DFT results

Formula; Space group; Case; Functional; Remark; Result
L21 Cu2TiAl; -; -; r2SCAN; -; "elastic constant C11 192 GPa; elastic constant C12 129 GPa; elastic constant C44 111 GPa"
C30H18N10PtS6; P-1; -; r2SCAN+rVV10; -; "mean atoms-in-molecules (AIM) basin volume for Pt 16.0 Å^3; mean atoms-in-molecules (AIM) basin volume for C 10.2 Å^3; mean atoms-in-molecules (AIM) basin volume for N 18.6 Å^3; mean atoms-in-molecules (AIM) basin volume for H 5.8 Å^3; mean atoms-in-molecules (AIM) basin volume for S 24.7 Å^3"
CaV5O7; P21/m; -; r2SCAN+U; -; cell volume per atom 10.4 Å3/atom
sodium aurate; Cmcm; electrons as charge carriers; HSE06 + spin-orbit coupling; -; "Seebeck coefficient at 300 K and a carrier concentration of 1e+18 cm⁻³ -555 μV/K; Seebeck coefficient at 300 K and a carrier concentration of 1e+19 cm⁻³ -358 μV/K; Seebeck coefficient at 300 K and a carrier concentration of 1e+20 cm⁻³ -173 μV/K; Seebeck coefficient at 300 K and a carrier concentration of 1e+21 cm⁻³ -52 μV/K"
CaTi4O8; C2/m; -; r2SCAN+U; -; "elastic constant C44 32.1 GPa; elastic constant C55 27.7 GPa; elastic constant C66 109 GPa; elastic constant C15 0.9 GPa; elastic constant C25 -4.9 GPa; elastic constant C35 1.8 GPa"
Nb2CAs MAX phase; P63/mmc; (10-10) slab; r2SCAN; -; WF 4.30 eV
Co7PtB; F-43m; double counting: fixed, bands: pbesol, kelvin: 600; PBEsol+DMFT at 600 K with a fixed double counting; -; "minimum of the magnetic-ion character at the VBM and at the CBM (DMFT, 0 if gapless or if the gap is set by a wide band) 0.00 %; mean persistent Co moment (DMFT) 0.73 μ_B"
Ti4TaRu; C2/m; -; r2SCAN; -; "elastic constant C11 264 GPa; elastic constant C12 107 GPa; elastic constant C13 101 GPa; elastic constant C22 225 GPa; elastic constant C23 116 GPa; elastic constant C33 254 GPa"
Ca3Ag2Al9; C2/m; neutral native Ca interstitial (Ca_i), 28 atoms per supercell; HSE06; -; density of states within about 0.4 eV of the Fermi energy 0.286 states/eV per atom
SnPbAuBr7; P1; -; r2SCAN-L; doubtful; CBM effective mass 1.27 m0
InAl3Bi4; Cm; -; PET-OMAD-S (machine-learned potential); -; frequency of the lowest Γ-point optical mode (negative values denote imaginary frequencies) 28.78 cm-1
Y2In2AlN5; R-3m; -; PBEsol; -; CBM effective mass 0.38 m0
In2CrTe4; P-3m1; at 300 kelvin; r2SCAN+rVV10; "metallic, and in good metals electrons carry most of the heat; the lattice part leaves out scattering by electrons, so may be too high"; "lattice thermal conductivity (kL) 3.3 W/m·K; isotope-pure lattice thermal conductivity (LTC) 3.4 W/m·K; lattice thermal conductivity at a grain size of 100 nm 2.2 W/m·K; lattice thermal diffusivity αL 2.7 mm²/s; constant-volume volumetric heat capacity ρc_v 1.22 MJ/(m³ K); heat-capacity-weighted anharmonic phonon linewidth as a percentage of frequency 2.2"
rhombohedral antimony telluride; R-3m; -; r2SCAN+rVV10; -; "average phonon frequency of the Sb atoms 88 cm-1; average phonon frequency of the Te atoms 89 cm-1"
LiTbSe2; R-3m; Tb vacancy (V_Tb), under the most favorable growth conditions for the defect; r2SCAN with HSE06 band edges; further charges may be stable; formation energy with the Fermi level at midgap 1.03 eV
tin(II) metaphosphate; C2/c; -; r2SCAN; -; "mean atoms-in-molecules (AIM) basin volume for Sn 22.2 Å^3; mean atoms-in-molecules (AIM) basin volume for P 2.9 Å^3; mean atoms-in-molecules (AIM) basin volume for O 17.6 Å^3"